AgAl8 in I4/mmm by DFT (r2SCAN) -> resistivity–mean free path product along the worst axis 8.81 ×10⁻¹⁶ Ω m²
Ba₅AgSi₂ in I4/mcm, tetragonal by DFT (r2SCAN) -> resistivity–mean free path product along the worst axis 47.8 ×10⁻¹⁶ Ω m², current spin polarization -2 %
TiIn₂ in P4/mmm, tetragonal by DFT (r2SCAN) -> resistivity–mean free path product along the worst axis 24.0 ×10⁻¹⁶ Ω m², current spin polarization -40 %
Ru2FeGa in P4/mmm by DFT (r2SCAN) -> resistivity–mean free path product along the worst axis 21.3 ×10⁻¹⁶ Ω m²
Zr3TiSb2 in Immm by DFT (r2SCAN) -> resistivity–mean free path product along the worst axis 39.1 ×10⁻¹⁶ Ω m²
V₅Pt₄Ga in P4/mmm, tetragonal by DFT (r2SCAN) -> resistivity–mean free path product along the worst axis 42.4 ×10⁻¹⁶ Ω m²
Ca₂YIn₉ in P4/mmm, tetragonal by DFT (r2SCAN) -> resistivity–mean free path product along the worst axis 13.3 ×10⁻¹⁶ Ω m²
Hf₂TiNi₃PdAs₄ in Pm, monoclinic by DFT (r2SCAN) -> resistivity–mean free path product along the worst axis 165 ×10⁻¹⁶ Ω m²
MnVTe₃ in P2₁/m, monoclinic by r2SCAN+rVV10 -> resistivity–mean free path product along the worst axis 53.0 ×10⁻¹⁶ Ω m², current spin polarization 94 %
TaWIr₆ in P4/mmm, tetragonal by DFT (r2SCAN) -> resistivity–mean free path product along the worst axis 11.7 ×10⁻¹⁶ Ω m²
Li2AuCd2 in C2/m by DFT (r2SCAN) -> resistivity–mean free path product along the worst axis 14.5 ×10⁻¹⁶ Ω m²
Y₄Fe₂Ga₅ in P2/m, monoclinic by DFT (r2SCAN) -> resistivity–mean free path product along the worst axis 55.0 ×10⁻¹⁶ Ω m²
Ir₇Zn₅B₃ in Pmma, orthorhombic by DFT (r2SCAN) -> resistivity–mean free path product along the worst axis 47.7 ×10⁻¹⁶ Ω m²
Sc₂AuAl₂ in P4/mbm, tetragonal by DFT (r2SCAN) -> resistivity–mean free path product along the worst axis 23.0 ×10⁻¹⁶ Ω m²
Zr₅Co₄Zn in P4/mmm, tetragonal by DFT (r2SCAN) -> resistivity–mean free path product along the worst axis 104 ×10⁻¹⁶ Ω m²
Y₂Pt₃AgAl₄ in P4̄m2, tetragonal by DFT (r2SCAN) -> resistivity–mean free path product along the worst axis 28.2 ×10⁻¹⁶ Ω m²